Simulation summary

## dhcp FeH (P6₃/mmc)
r2SCAN, from the Fermi surface results
mean plasma energy ħω_p: 5.27 eV

## CoPtNi intermetallic (P3m1)
SevenNet-l3i5 (machine-learned potential) results
K0: 172 GPa